{"formula": "LaSn2S4", "sg": "Cmcm", "xc": "hybrid DFT (HSE06)", "theoretical bandgap [eV]": 0.00}
{"formula": "Al2 As6 Sr5", "sg": "Pbam", "xc": "r2SCAN+rVV10", "theoretical bandgap [eV]": 0.50}
{"formula": "Cd1 O8 Sr1 Tc2", "sg": "I-4", "xc": "hybrid DFT (HSE06)", "theoretical bandgap [eV]": 1.38}
{"formula": "H1 K3 Po1", "sg": "Pm-3m", "xc": "hybrid DFT (HSE06)", "theoretical bandgap [eV]": 3.37}
{"formula": "LiAgPb2F6", "sg": "R-3", "xc": "hybrid DFT (HSE06)", "theoretical bandgap [eV]": 5.01}
{"formula": "Eu3 I8 Sn1", "sg": "R-3m", "xc": "hybrid DFT (HSE06)", "theoretical bandgap [eV]": 2.06}
{"formula": "Rh3Mg2In", "sg": "P-3m1", "xc": "PBEsol+DMFT", "theoretical bandgap [eV]": 0.00}
{"formula": "MgF2", "sg": "Pbcn", "measured": "MgF2 (P42/mnm): band gap 12.0 eV", "xc": "hybrid DFT (HSE06)", "theoretical bandgap [eV]": 9.66}